At the r2SCAN+D3(BJ) level, V4O9N (space group P1) (close pair) (remark: doubtful: the reference from which the result counts may be unsound) shows an E_int of the pair (< 0 for attraction) of -0.241 eV. At the DFT (PBEsol) level, Hf4PtAu7Al4 (space group Imm2) (close pair) (remark: doubtful) shows an E_int of the pair (< 0 for attraction) of 0.144 eV.